Simulation summary

franklinite (ZnFe₂O₄), neutral Fe vacancy, iron-rich environment by r2SCAN+U => change in net magnetic moment 4 Bohr magnetons
4H-SnS₂, neutral S vacancy, 2a site (0, 0, 0.12), S-rich conditions by r2SCAN+rVV10 => change in net magnetic moment 0.0 Bohr magnetons